Crystal, Space group, Case, Functional, Electron effective mass [m₀]
HfSi2GeO8, #2, -, DFT-PBE, 0.41
BaAlGeH, #156, under biaxial strain of +1% in the (0001) plane, LDA (VWN), 0.25
Cs2NaYBr6, Fm-3m, on the lattice of Cs2NaYCl6, DFT-PBE, 0.89
Al2AsP, #115, -, WC, 0.28
γ-Mg2SiO4, -, -, DFT (r2SCAN), 0.41
cubic BAs, -, uniaxially strained by +1.5% along [111], DFT (LDA), 0.30
Li2BaSrBi2, P-6m2, -, r²SCAN+rVV10, 0.42
InAlO3, #160, -, PW91, 0.25